DFT results

Task: estimate the r²SCAN+U+rVV10 result for K2CuBr4 (space group #123).
Answer: total magnetic moment per formula unit 0.00 μB

Q: What does r²SCAN+rVV10 give for Cs2SnGeBr6 (space group R3m)?
A: The net magnetic moment per formula unit is 0.00 μB.

Q: What does r²SCAN give for GaMo3Te3 (space group #176)?
A: The magnetic moment is 0.00 μB per formula unit.

Task: estimate the AM05 result for Ba3NbFe2S9 (space group #164) (remark: another spin order may be lower).
Answer: net magnetic moment 7.45 μB per formula unit